r2SCAN+rVV10 run on In2GaF5 (space group I4mm) finished: volume = 18.9 Å³/atom
GW (G0W0@r2SCAN) run on half-Heusler HfCoBi (space group F-43m) finished: theoretical band gap = 1.25 eV
r2SCAN run on trigonal Y3Mg2In11Sn2N18 (space group P3) finished: energy of formation = -0.45 eV/atom
r2SCAN+rVV10 shifted to the HSE06 gap run on monoclinic RbSbCl2F2 (space group P2/c) finished: refractive index at 589 nm (along b) = 1.69, refractive index at 589 nm (at 48° from a) = 1.79, refractive index at 589 nm (at 32° from c) = 2.01
r2SCAN run on orthorhombic RbBeF3 (space group P2_12_12_1) (remark: without LO-TO splitting) finished: top optical phonon = 944 cm-1
r2SCAN run on tetragonal BaCoIrAs2 (space group I-4m2) finished: field gradient Vzz (Ba) = -7.99 ×10²¹ V/m², field gradient's asymmetry (Ba) = 0.01, quadrupole coupling size (Ba) = 45.6 MHz, highest NQR line (Ba) = 22.8 MHz
r2SCAN run on orthorhombic Na4(AsO4)(OH) (space group Pnma) finished: mean phonon frequency (Na) = 192 cm-1, mean phonon frequency (H) = 1608 cm-1, mean phonon frequency (As) = 326 cm-1, mean phonon frequency (O) = 403 cm-1
r2SCAN with HSE06 band edges run on tetragonal Cu2MgSiS4 (space group I-42m), V(S) finished: emission width at 300 K (electron capture at charge +2) = 0.37 eV
r2SCAN run on rhombohedral LaRh2Pt (space group R-3m) finished: field gradient Vzz (Rh) = -6.23 ×10²¹ V/m², field gradient's asymmetry (Rh) = 0.63
r2SCAN+rVV10 run on monoclinic Ag2GeTe3 (space group Cc) finished: bulk over shear modulus = 2.95, longitudinal sound speed = 2.90 km/s, transverse sound speed = 1.40 km/s, mean sound speed = 1.58 km/s, Debye temperature = 150 K, minimum lattice thermal conductivity = 0.33 W/(m K)
r2SCAN run on tetragonal La2Ir4AlSi3 (space group P-4m2) finished: field gradient Vzz (La) = 6.24 ×10²¹ V/m², field gradient's asymmetry (La) = 0.27, quadrupole coupling size (La) = 31.1 MHz, highest NQR line (La) = 6.61 MHz, field gradient Vzz (Al) = -0.82 ×10²¹ V/m², field gradient's asymmetry (Al) = 0.00
r2SCAN run on Nb2V3As2 (space group C2/m) finished: states at the Fermi level = 0.59 per eV per atom